Computed values

ZrPtGe (F-43m); HSE06; elastic constant C44 86.91 GPa; VRH Poisson's ratio 0.309; polycrystalline longitudinal sound velocity 5.037 km s⁻¹; shear sound speed (polycrystalline) 2.648 km s⁻¹; θD from elastic constants 327.9 K
Al8Mo3 (C2/m, no. 12); r2SCAN; 44 component of the elastic stiffness tensor in Voigt notation 135 GPa; 55 component of the elastic stiffness tensor in Voigt notation 121 GPa; 66 component of the elastic stiffness tensor in Voigt notation 137 GPa; 15 component of the elastic stiffness tensor in Voigt notation 9.1 GPa; 25 component of the elastic stiffness tensor in Voigt notation -19.0 GPa; 35 component of the elastic stiffness tensor in Voigt notation -10.2 GPa
Sn2MoO6 (P42/mnm); r2SCAN+U shifted to the HSE06 gap; ordinary-ray index of refraction at a wavelength of 589 nm 2.20; refractive index along the c axis at 589 nm 2.29
(10-10) As4MgRh6 surface (P-6m2, no. 187), terminated by half a layer of Mg, with 2 Rh beneath and, on the other side, terminated by half a layer of Mg, with Rh beneath; r2SCAN; mean E_surf 1.41 J m⁻²; azimuthally averaged mean surface stress (tensile > 0) 1.4 N/m
Ba4O6Pd (R-3c, no. 167); r2SCAN; lattice contribution to the thermal conductivity along a at 300 K (Boltzmann transport, r2SCAN functional) 2.65 W m⁻¹ K⁻¹; lattice thermal conductivity along the b axis at 300 K (BTE, r2SCAN) 2.65 W m⁻¹ K⁻¹; c-axis lattice thermal conductivity at 300 K from the Boltzmann transport equation with r2SCAN 3.25 W m⁻¹ K⁻¹; phonon mean free path at which the normalized cumulative κL reaches 0.5 (BTE with r2SCAN, T = 300 K) 20.1 nm; average lattice thermal conductivity κL at 300 K without isotope scattering (Boltzmann transport equation, r2SCAN) 2.86 W m⁻¹ K⁻¹; fractional four-phonon contribution to the inverse lifetime of heat-carrying phonons at 300 K from Boltzmann transport theory at the r2SCAN level 5.7 %
Al3Cu4InLa3 (R3m, no. 160); PET-OMat-S (machine-learned potential); shear sound speed (polycrystalline) 2.133 km s⁻¹; θD from elastic constants 256.7 K
AlF4HK2 (P4/mmm, no. 123); r2SCAN; energy separation between the two highest valence bands 1.47 eV
thallous arsenate (P63, no. 173); r2SCAN shifted to the HSE06 gap; refractive index extrapolated to infinite wavelength 2.08; optical permittivity ε_opt 4.32; RI at 589 nm 2.17; optical birefringence (λ → ∞) 0.024; birefringence value (Δn) at λ = 589 nm 0.035; νd 15